Simulation summary

Within PBEsol+DMFT, orthorhombic Ti4Si3Pt (Cmmm, #65) is found to have a linear specific heat coefficient γ of 16.208 mJ/(mol K²). NbW2Mo (F-43m) was studied in PBEsol+DMFT, where its linear specific heat coefficient γ equals 5.116 mJ/(mol K²). Within PBEsol+DMFT, cubic Ni7Ag (Fm-3m, #225) (with the lattice vectors of Pd7Ag) is found to have a linear specific heat coefficient γ of 512.16 mJ/(mol K²). rutile NbO2 was studied in PBEsol+DMFT, where its linear specific heat coefficient γ equals 4.221 mJ/(mol K²).